Formula & Symmetry & Case & Functional & Remark & Result & experiment \\
\hline
NaAlTe2 & No. 140 & - & DFT-r2SCAN & - & calculated density 4.30 g cm⁻³; energy above the convex hull of competing phases 12 meV atom⁻¹; energy of cohesion 3.13 eV/atom & - \\
BaGd12Cu3O23F & P1 & - & DFT-HSE06 & - & computed Eg 2.4 eV & - \\
ScRhSi2 & No. 62 & - & DFT-r2SCAN & - & elastic stiffness C11 298 GPa; elastic stiffness C12 96.4 GPa; elastic stiffness C13 54.8 GPa; elastic stiffness C22 261 GPa; elastic stiffness C23 85.0 GPa; elastic stiffness C33 317 GPa & - \\
CsMgZn3P3 & No. 25 & - & DFT-r2SCAN & - & Bader partial charge averaged over Cs sites 0.78 e; Bader partial charge averaged over Mg sites 1.63 e; Bader partial charge averaged over Zn sites 0.59 e; Bader partial charge averaged over P sites -1.40 e & - \\
Ca6SnGe2 & Immm & - & DFT-r2SCAN & - & net spin moment μS from a spin-orbit calculation 1.77 μB per formula unit & - \\
cubic PbZrO3 & Pm-3m & - & DFT-r2SCAN & - & O 2p electron count per atom (filled states) 4.9; occupied O 2p band centre relative to the VBM -1.77 eV & - \\
InGeP & P63mc & - & BEEF-vdW & doubtful: it relaxed to a cell whose proportions differ from the given one's by over 8% & reflectivity R(λ = 589 nm) 63.47 %; n at 589 nm 3.907; extinction coefficient k at 589 nm 4.324; n at 193 nm 0.606; extinction coefficient k at 193 nm 2.207 & - \\
Ta4N5 & No. 87 & - & DFT-r2SCAN & - & formation enthalpy -1.3 eV/atom & - \\
KSr3Hf2Nb2O12 & No. 115 & - & DFT-r2SCAN & - & net transport spin polarization along the majority-spin direction 0.00 %; lowest plasma frequency ωp along any direction 2.48 eV; largest principal plasma frequency 2.54 eV; ρλ product 31.6 10⁻¹⁶ Ω m²; minimum ρλ over the transport axes 31.3 10⁻¹⁶ Ω m²; resistivity times electron mean free path along the axis where the product is largest 32.1 10⁻¹⁶ Ω m² & - \\
AuNbS2 & P63/mmc & no spin & r2SCAN+rVV10 & - & formation enthalpy -1.0 eV/atom & - \\
Ni2TaAl3 & No. 65 & - & PET-OMat-S (machine-learned potential) & - & min. optical phonon freq. at Γ (imag. as negative) 94.04 cm⁻¹ & - \\
La3YBi3 & P213 & - & r2SCAN+rVV10 & - & magnetic moment per atom 0.4 Bohr magnetons per atom & - \\
Cd4BeTe5 & I-4 & - & r2SCAN+rVV10 and r2SCAN & - & Fröhlich α (electrons) 0.330; polaron binding energy E_pol (electron) 7.1 meV; electron effective mass including polaronic renormalisation 0.12 m_e; Fröhlich α (holes) 0.677; hole polaron binding energy 15 meV & - \\
ZnAs2Te & R3m & +0.5% biaxial strain in the (0001) plane & r2SCAN+D4 & doubtful & average electron effective mass 0.23 m_e & - \\
Sr-åkermanite (distrontium magnesium disilicate) & - & - & vdW-DF2 & - & formation enthalpy -3.3 eV/atom & formation enthalpy -921.74 kcal/mol (298 K) \\
MgZnCd2Te4 & Cm & +3% biaxial strain in the (010) plane & DFT-r2SCAN & doubtful & direction-averaged optical dielectric constant 6.942; isotropically averaged refractive index n(λ → ∞) 2.635 & - \\